First-principles data

crystal  case  method  electrical resistivity at 300 K [μΩ·cm]  measured
B1 zirconium(III) nitride  (110)-plane biaxial strain: -0.8%  PBEsol  10.8  unstrained ZrN (cubic, Fm-3m): resistivity 20 μΩ cm (293 K)